Calculated properties

| formula | space group | case | functional | remark | result |
|---|---|---|---|---|---|
| orthorhombic Ge4 La3 Pt2 Zn2 | Immm | - | r2SCAN | - | states at the Fermi level 0.38 per eV per atom |
| rhombohedral Be2 Co7 Tb3 | R$\bar{3}$m | - | r2SCAN | - | volume 14.0 Å³ per atom |
| La6Bi3PS2 | C2/m | - | LDA | doubtful: it includes the strain energy of another functional's geometry | formation energy -1.54 eV per atom |
| cubic Co4 Mn1 Nb1(111) slab | F$\bar{4}$3m | - | r2SCAN | - | surface energy 2.66 J/m² |
| tetragonal N2 O1 Zr2(101) slab | I4/mmm | thickness t = 7.5 Å | HISS | - | surface electron affinity 1.96 eV |
| tetragonal Ce1 Cu1 O1 Te1(100) slab | P4/nmm | thickness t = 4.0 Å | HSE06 | doubtful | theoretical band gap 1.44 eV |
| triclinic Ni3 Pd2 Pt1 | P$\bar{1}$ | - | r2SCAN | - | states at the Fermi level per eV per atom of its element (Ni 3d) 1.10; states at the Fermi level per eV per atom of its element (Pd 4d) 0.58; states at the Fermi level per eV per atom of its element (Pt 5d) 0.55 |
| cubic Au1 Hf2 Mo1 | Fm$\bar{3}$m | - | r2SCAN | - | formation energy -0.29 eV per atom |
| tetragonal Cs1 P1 Pd1 S4 | I4/mcm | - | r²SCAN+rVV10 | - | energy above hull 5 meV/atom; cohesive energy 3.75 eV/atom; density 2.99 g/cm³ |
| hexagonal Ba3 O9 Rh2 Zr1 | P6$_3$/mmc | - | r2SCAN | - | log moment slope with log volume 0.09; hydrostatic bulk modulus 141 GPa |
| tetragonal Be1 Cd3 S4 | I$\bar{4}$2m | - | r2SCAN | - | volume 22.1 Å³ per atom |
| orthorhombic Ca1 Mg6 Sr5 | Immm | - | r2SCAN | - | shear modulus 12.9 GPa; Young's modulus 32.2 GPa; Poisson ratio 0.25; density 2.40 g/cm³; hydrostatic bulk modulus 21.4 GPa; universal anisotropy index 2.4 |